Simulation summary

## ordered Hg₀.₅Zn₀.₅O in Pna2₁
r²SCAN results
highest phonon frequency: 693 cm-1
highest longitudinal phonon frequency at gamma: 693 cm-1
mean phonon frequency: 268 cm-1
Debye temperature of the mean phonon frequency: 515 K
widest phonon gap: 161 cm-1
zero point energy: 49.9 meV/atom